Simulation summary

formula & space group & method & n(0) & electronic dielectric constant & index of refraction at 589 nm & optical birefringence (λ → ∞) & birefringence at 589 nm & constringence \\
\hline
Al2(Se2O5)(SeO3)2 & Pc, #7 & r2SCAN shifted to the HSE06 gap & 1.85 & 3.42 & 1.88 & 0.102 & 0.113 & 34 \\
KSb4O6I & P6/mmm, #191 & r2SCAN shifted to the HSE06 gap & 2.03 & 4.10 & 2.11 & 0.169 & 0.206 & 15 \\